{"formula": "Mn1 Pd8 Sn2", "sg": "Immm", "xc": "r²SCAN", "energy above the ground-state hull [meV atom⁻¹]": 46, "energy of cohesion [eV per atom]": 4.31, "DOS(EF) [per eV per atom]": 0.33, "unenhanced Sommerfeld coefficient γ [mJ/(mol K²)]": 8.6, "volumetric mass density [g/cm^3]": 10.54, "formation energy with SOC [eV per atom]": -0.436}